DFT results

Calculations on Cs2Li2UTe4 in C2/m with r2SCAN+rVV10 yield a volume of the unit cell of 636.7 Å³, a number of atoms in the cell of 18 and a volume per atom of 35.37 Å³. Calculations on C8H6O6Pb in P-1 with r2SCAN+rVV10 yield a unit-cell volume of 408.2 Å³ and a number of atoms in the cell of 42. Calculations on GdY3Al4O12 in No. 6 with r²SCAN yield a unit cell volume of 204.6 Å³ and a number of formula units Z of 1. With r²SCAN, we obtain for ScTiMn4 in F-43m (remark: doubtful) a unit cell volume of 398.6 Å³ and a number of atoms in the cell of 24. Calculations on C13H13BrF3NO5 in No. 2 with r2SCAN+rVV10 yield a unit cell volume of 732.2 Å³ and a number of formula units Z of 2. With r2SCAN+D3(BJ)-ATM, we obtain for 1T-TiTe2 a unit-cell volume of 81.74 Å³ and a number of formula units Z of 1. Calculations on C2N2Te in No. 64 with rVV10 yield a unit cell volume of 873.2 Å³ and a number of formula units Z of 8. With PET-MAD-S 1.6+D3(BJ) (machine-learned potential), we obtain for MoS2 in No. 8 a volume of the conventional unit cell of 106.9 Å³, a number of atoms in the cell of 6 and a volume per atom of 17.82 Å³. With r²SCAN, we obtain for Nb7V2O9 in P4/mmm a volume of the conventional unit cell (36 atoms) of 435.2 Å³ and a volume per atom of 12.09 Å³. With rVV10, we obtain for C7H5BrO2 in No. 4 a unit cell volume (30 atoms) of 325.4 Å³. Calculations on CuBiS in No. 1 with PET-OMat-S (machine-learned potential) yield a unit cell volume (6 atoms) of 143.4 Å³. With r²SCAN, we obtain for monoclinic KO3Cl in No. 11 a unit-cell volume of 168.7 Å³ and a number of atoms in the cell of 10. With HSE03, we obtain for Sn2PbSi in No. 156 a unit cell volume of 260.2 Å³ and a number of atoms in the cell of 8. Calculations on Cu2P2Cl in No. 14 with r2SCAN+rVV10 yield a volume of the unit cell (Z = 4) of 335.2 Å³. With r²SCAN, we obtain for Zr3Sc in No. 221 a unit cell volume (Z = 1) of 93.70 Å³. Calculations on lonsdaleite (C) in P63/mmc with GGA-PBE yield a volume of the conventional unit cell (4 atoms) of 22.77 Å³ and a volume per atom of 5.692 Å³. Calculations on TaPt4S6Se4 in P3m1 with r2SCAN+rVV10 yield a unit cell volume of 303.9 Å³, a number of atoms in the cell of 15 and a volume per atom of 20.26 Å³. Calculations on Hg3S2Te in No. 139 with DFT-LDA yield a cell volume (Z = 2) of 265.5 Å³. Calculations on Y2Te3O12 in No. 60 with HSE yield a unit cell volume of 1422 Å³ and a number of atoms in the cell of 68. With GGA-PBE, we obtain for CoNi3Cu8 in No. 221 a cell volume V (12 atoms) of 166.7 Å³ and a volume per atom of 13.89 Å³. Calculations on FeCoPt in P63/mmc with MACE-MPA-0 (machine-learned potential) yield a conventional cell volume (Z = 2) of 78.49 Å³. With r²SCAN, we obtain for CsInTe2 in No. 119 a volume of the unit cell (Z = 2) of 325.8 Å³. With GGA-PBEsol, we obtain for LiIr2Ga in Fm-3m a unit cell volume (Z = 4) of 204.0 Å³. Calculations on Be2AlB2 in No. 139 with r²SCAN yield a cell volume V of 82.00 Å³ and a number of atoms in the cell of 10. Calculations on CoMn2Ti2S8 in No. 12 with r²SCAN yield a cell volume of 457.1 Å³, a number of atoms in the cell of 26 and a volume per atom of 17.58 Å³. Calculations on KY4Cu3W8O32 in No. 5 with HSE yield a unit cell volume of 1231 Å³ and a number of atoms in the cell of 96. Calculations on NaGaVO4 in No. 13 with r2SCAN+U yield a cell volume of 334.9 Å³, a number of atoms in the cell of 28 and a volume per atom of 11.96 Å³. With r²SCAN, we obtain for Tb2NiSi3 in No. 191 a unit-cell volume (Z = 2) of 221.8 Å³. With GGA-PBE, we obtain for MoRu2Al in No. 225 a unit cell volume of 228.6 Å³ and a number of formula units Z of 4. Calculations on C2H4N2Se2 in No. 14 with r2SCAN+D3(BJ) yield a conventional cell volume of 268.4 Å³, a number of formula units Z of 2 and a volume per atom of 13.42 Å³. Calculations on LaPd6Sb in No. 123 with r²SCAN yield a cell volume of 139.5 Å³ and a number of formula units Z of 1. With r²SCAN, we obtain for Ba2MnTaO6 in No. 139 a unit cell volume of 269.0 Å³ and a number of atoms in the cell of 20.